Crystal, Space group, Theory, Result
Co4SiGe, Pmn21, PBEsol, unit cell volume (12 atoms) 128.0 Å³; volume per atom 10.67 Å³
AlGaIn2Sb4, P-4m2, PET-OMat-S+D3(BJ) (machine-learned potential), unit cell volume 255.0 Å³; number of formula units Z 1
ZrSbH3, Cmcm, PBE, unit cell volume 242.4 Å³; number of formula units Z 4; volume per atom 12.12 Å³
MgCu2GeTe4, I-42m, r2SCAN+rVV10, unit cell volume 448.3 Å³; number of atoms in the cell 16; volume per atom 28.02 Å³
PbSi2Ge3, C222, PET-MAD-S 1.6 (machine-learned potential), unit cell volume (Z = 4) 586.9 Å³
HgRa2F6, Immm, r2SCAN, unit cell volume 342.2 Å³; number of atoms in the cell 18; volume per atom 19.01 Å³
Ti4Cu3CaO12, Im-3, SevenNet-0 (machine-learned potential), unit cell volume (40 atoms) 414.4 Å³; volume per atom 10.36 Å³
Fe4F13, P4/mmm, r2SCAN+U, unit cell volume 452.9 Å³; number of atoms in the cell 34
CdHgS2, Cm, MACE-MPA-0+D3(BJ) (machine-learned potential), unit cell volume 617.2 Å³; number of formula units Z 6
V2Ti2C3N, R-3m, r2SCAN+rVV10, "unit cell volume (hexagonal axes, Z = 3) 222.9 Å³"
NiSc2Si4, Ibam, r2SCAN, unit cell volume 474.9 Å³; number of atoms in the cell 28; volume per atom 16.96 Å³
C15 NbCr2, Fd-3m, revPBE, unit cell volume (Z = 8) 339.4 Å³